Calculated properties

Q: What does r2SCAN+U give for NiKO2 (C2/m)?
A: The cell volume (Z = 4) is 274.9 Å³.

Q: What does r2SCAN+U give for Ni3CaCs4F12 (R-3m)?
A: The cell volume V (hexagonal axes, 60 atoms) is 1009 Å³ and the volume per atom is 16.81 Å³.

Task: estimate the PET-OMat-S (machine-learned potential) result for PbCo (Pm-3m).
Answer: unit-cell volume (Z = 1) 36.46 Å³ and volume per atom 18.23 Å³

Task: estimate the r2SCAN result for Al8Pt (I4/mmm).
Answer: unit-cell volume 279.0 Å³ and number of atoms in the cell 18

Q: What does mBEEF give for ZnZrSc2 (P4/mmm)?
A: The cell volume (4 atoms) is 85.57 Å³ and the volume per atom is 21.39 Å³.

Task: estimate the r2SCAN result for Ga2Ra2O5 (Pbca).
Answer: unit-cell volume (Z = 8) 1219 Å³ and volume per atom 16.93 Å³

Q: What does PBE+D3 give for B1 magnesium oxide?
A: The volume of the conventional unit cell is 76.23 Å³, the number of formula units Z is 4 and the volume per atom is 9.529 Å³.

Q: What does PET-MAD-S 1.6 (machine-learned potential) give for bismuth monotelluride (BiTe) (Fm-3m)?
A: The unit cell volume is 269.3 Å³ and the number of atoms in the cell is 8.

Task: estimate the r2SCAN+rVV10 result for Sn2Rb2O3 (R-3m).
Answer: volume of the conventional unit cell (hexagonal axes) 475.2 Å³ and number of atoms in the cell 21

Task: estimate the r2SCAN result for AlGa3P4 (P-43m).
Answer: cell volume 162.8 Å³ and number of formula units Z 1

Q: What does r2SCAN+rVV10 give for MoFePb2O6 (I4mm)?
A: The cell volume is 250.0 Å³ and the number of formula units Z is 2.

Task: estimate the PBEsol result for Al3BN2P2 (P-4m2).
Answer: cell volume 102.8 Å³ and number of formula units Z 1

Task: estimate the r2SCAN result for Co5Al4Ge (P4/mmm).
Answer: conventional cell volume (Z = 1) 115.0 Å³

Task: estimate the PET-OMat-S (machine-learned potential) result for cubic chromium nitride (remark: not the ground state).
Answer: cell volume (Z = 4) 70.34 Å³

Task: estimate the SevenNet-0 (machine-learned potential) result for AgAlO2 (P63/mmc).
Answer: volume of the conventional unit cell 91.32 Å³ and number of atoms in the cell 8

Task: estimate the PET-MAD-S 1.6 (machine-learned potential) result for CdNaF3 (R3c).
Answer: cell volume (hexagonal axes, Z = 6) 425.3 Å³ and volume per atom 14.18 Å³

Q: What does SevenNet-0 (machine-learned potential) give for Sr3Si2O7 (I4/mmm)?
A: The unit cell volume (Z = 2) is 273.1 Å³.

Task: estimate the r2SCAN result for ZnCd2O2Cl2 (C2/m).
Answer: unit-cell volume (14 atoms) 245.7 Å³

Q: What does MS-PBEl give for CuAg2Pt (Cmmm)?
A: The unit cell volume is 121.2 Å³ and the number of atoms in the cell is 8.

Task: estimate the r2SCAN result for GaYN2 (P4/mmm).
Answer: unit cell volume (Z = 1) 50.39 Å³

Task: estimate the HISS result for Mg4Cu4As3P (I4mm).
Answer: cell volume V 387.0 Å³ and number of formula units Z 2

Q: What does PBEsol give for BaZn2O3 (Immm)?
A: The unit-cell volume (12 atoms) is 156.9 Å³.

Q: What does MACE-MPA-0+D3(BJ) (machine-learned potential) give for GaHgBr4 (P-1)?
A: The conventional cell volume is 386.8 Å³ and the number of atoms in the cell is 12.

Task: estimate the r2SCAN+rVV10 result for La2PdAgBi4 (P4/nmm).
Answer: conventional cell volume 440.8 Å³, number of atoms in the cell 16 and volume per atom 27.55 Å³

Task: estimate the r2SCAN+rVV10 result for Pb2CaAs2 (R-3m).
Answer: conventional cell volume (hexagonal axes, Z = 3) 426.3 Å³ and volume per atom 28.42 Å³

Task: estimate the PET-MAD-S 1.6 (machine-learned potential) result for BiSn2Cs6Sb5 (P1).
Answer: volume of the conventional unit cell (Z = 1) 638.9 Å³ and volume per atom 45.63 Å³

Task: estimate the PBE result for NbTiCN (P3m1).
Answer: conventional cell volume 43.18 Å³, number of formula units Z 1 and volume per atom 10.79 Å³

Task: estimate the r2SCAN+SOC result for Ga4Mo2Ti5Hf (C2/m).
Answer: volume of the unit cell 385.5 Å³ and number of atoms in the cell 24

Task: estimate the PBEsol result for InScYN3 (Imm2).
Answer: volume of the unit cell (12 atoms) 152.6 Å³ and volume per atom 12.72 Å³

Task: estimate the r2SCAN+rVV10 result for BiAuRa2 (Fm-3m).
Answer: cell volume (16 atoms) 611.0 Å³

Q: What does PBE+U give for LiGdO2 (Pnma)?
A: The cell volume V is 212.0 Å³, the number of formula units Z is 4 and the volume per atom is 13.25 Å³.

Task: estimate the PET-OMat-S (machine-learned potential) result for Pb5SrTe6 (C2/m).
Answer: volume of the conventional unit cell 863.1 Å³ and number of atoms in the cell 24